Computed values

According to r²SCAN+rVV10, AgNbSiS$_{4}$ [#10] has a unit cell volume of 573.7 Å³ and a number of formula units Z of 4.
According to GFN1-xTB (tight binding), Co$_{2}$PtNiSi$_{4}$ [#6] (remark: doubtful: it relaxed to a cell whose proportions differ from the given one's by over 8%) has a unit cell volume (Z = 1) of 109.1 Å³.
At the GFN1-xTB (tight binding) level, Ga$_{3}$Al$_{4}$As$_{7}$ [#160] shows a unit cell volume (hexagonal axes, Z = 3) of 951.7 Å³ and a volume per atom of 22.66 Å³.
At the DFT (r2SCAN) level, ordered Cd$_{0.5}$Hg$_{0.5}$S$_{0.25}$Te$_{0.75}$ [#156] shows a unit cell volume of 263.5 Å³, a number of atoms in the cell of 8 and a volume per atom of 32.94 Å³.
At the r²SCAN+U level, K$_{2}$Ni$_{2}$(TeO$_{3}$)$_{3}$ [#160] shows a unit cell volume (hexagonal axes) of 756.5 Å³ and a number of atoms in the cell of 48.
At the DFT-PBE level, TaSi2C3 [P3m1] shows a unit cell volume (Z = 2) of 141.4 Å³.
According to r²SCAN+rVV10, MoO$_{3}$·2H$_{2}$O [#4] has a unit cell volume (Z = 2) of 214.8 Å³ and a volume per atom of 10.74 Å³.
At the DFT (r2SCAN) level, FeCo$_{3}$Pt$_{4}$ [#51] shows a unit cell volume (16 atoms) of 216.0 Å³.
According to DFT-PBEsol, ordered Cs$_{0.75}$Rb$_{0.25}$Cl [#229] has a unit cell volume of 525.5 Å³, a number of atoms in the cell of 16 and a volume per atom of 32.84 Å³.
At the DFT (LDA) level, WNi$_{2}$ [#139] shows a unit cell volume (6 atoms) of 70.92 Å³ and a volume per atom of 11.82 Å³.
At the hybrid DFT (HSE06) level, β-zinc metaphosphate shows a unit cell volume of 994.3 Å³, a number of atoms in the cell of 72 and a volume per atom of 13.81 Å³.
At the r²SCAN+rVV10 level, C14H12ClNO2 [P-1] shows a unit cell volume (60 atoms) of 586.2 Å³.
At the DFT-PBEsol level, ordered Cs$_{0.6}$Rb$_{0.4}$I [#12] shows a unit cell volume (20 atoms) of 1055 Å³.
According to r²SCAN+rVV10, Al$_{5}$As$_{3}$S$_{3}$ [#7] has a unit cell volume (22 atoms) of 496.1 Å³.
According to GFN1-xTB (tight binding), SnSi$_{2}$ [#156] has a unit cell volume (Z = 4) of 301.8 Å³.
At the DFT (r2SCAN) level, Sr2AgMg [P21/m] shows a unit cell volume (8 atoms) of 284.6 Å³.
According to hybrid DFT (HSE06), ZnAg$_{3}$ [#221] has a unit cell volume of 67.76 Å³ and a number of atoms in the cell of 4.
At the MS-B86bl level, ordered YNi$_{2}$GeSb$_{0.5}$As$_{0.5}$ [#38] shows a unit cell volume (20 atoms) of 335.7 Å³.
According to r²SCAN+U, lead hafnium oxide (PbHfO$_{3}$) [#167] has a unit cell volume (hexagonal axes, 30 atoms) of 417.6 Å³.
At the PET-OMat-S+D3(BJ) (machine-learned potential) level, ordered Hg$_{0.2}$Zn$_{0.8}$S$_{0.6}$Te$_{0.4}$ [#44] shows a unit cell volume of 479.3 Å³ and a number of atoms in the cell of 20.
At the DFT-PBEsol level, ordered In$_{0.5}$Ga$_{0.5}$N [#164] shows a unit cell volume of 131.9 Å³ and a number of atoms in the cell of 12.
At the DFT (r2SCAN) level, V$_{6}$PtSn [#200] shows a unit cell volume (Z = 1) of 116.8 Å³.
At the DFT (r2SCAN) level, Y$_{4}$TiCo$_{5}$ [#123] shows a unit cell volume (10 atoms) of 180.6 Å³.
According to HSE12s, Ag$_{2}$CdGeSe$_{2}$Te$_{2}$ [#42] has a unit cell volume of 943.8 Å³, a number of atoms in the cell of 32 and a volume per atom of 29.49 Å³.
According to DFT-PBEsol, hafnium tantalum molybdenum silicide (HfTaMoSi6) [P2, #3] has a unit cell volume of 130.1 Å³ and a number of atoms in the cell of 9.
According to GAM, IrCo$_{2}$PdGa$_{4}$ [#166] has a unit cell volume (hexagonal axes, Z = 3) of 322.4 Å³ and a volume per atom of 13.43 Å³.
At the hybrid DFT (HSE06) level, CaPbSeS [#99] shows a unit cell volume (Z = 2) of 212.2 Å³ and a volume per atom of 26.52 Å³.
At the DFT-PBE level, thortveitite-type manganous pyrophosphate shows a unit cell volume (Z = 2) of 259.8 Å³ and a volume per atom of 11.81 Å³.
According to hybrid DFT (HSE06), CaInGeH [#156] has a unit cell volume of 81.80 Å³, a number of atoms in the cell of 4 and a volume per atom of 20.45 Å³.
At the r²SCAN+rVV10 level, Cd$_{3}$PbS$_{2}$Te$_{2}$ [#160] shows a unit cell volume (hexagonal axes) of 755.6 Å³ and a number of formula units Z of 3.
According to DFT-PBE, FeRuP [#38] has a unit cell volume of 225.3 Å³ and a number of formula units Z of 6.
According to DFT (r2SCAN), ordered K$_{0.5}$Na$_{0.5}$Sr$_{0.5}$Ca$_{0.5}$I$_{3}$ [#146] has a unit cell volume (hexagonal axes) of 1318 Å³ and a number of atoms in the cell of 30.